First-principles data

AgAl3AsPS2 (space group Pmc21, No. 26) by r2SCAN, without spin-orbit coupling, averaged at 300 K, over all directions → average effective mass of holes 0.82 mₑ
bismuth scandium telluride (BiScTe3) (space group R3m, No. 160) by r2SCAN+rVV10, without spin-orbit coupling, averaged at 300 K, over all directions → average effective mass of holes 0.51 mₑ
strontium praseodymium lutetium oxide (SrPr2Lu2O7) (space group P21, No. 4) by r2SCAN, without spin-orbit coupling, averaged at 300 K, over all directions → average effective mass of holes 2.14 mₑ
rubidium yttrium zinc sulfide (RbYZnS3) (space group Cmcm, No. 63) by r2SCAN+rVV10, without spin-orbit coupling, averaged at 300 K, over all directions → average effective mass of holes 0.93 mₑ